Computed values

Hg₂ZnSeTe₂ in No. 156 (pressure: 2 GPa) was studied in TASK (remark: doubtful), where its imaginary refractive index (589 nm) equals 0.630.

Ru6CoAu in Pm-3 was studied in r2SCAN (remark: doubtful: two programs disagree under PBEsol), where its imaginary refractive index (589 nm) equals 4.518.